| formula | space group | theory | total magnetic moment per atom [μ_B/atom] |
|---|---|---|---|
| tetragonal CdCuF4 | I4/mcm | r²SCAN | 0.00 |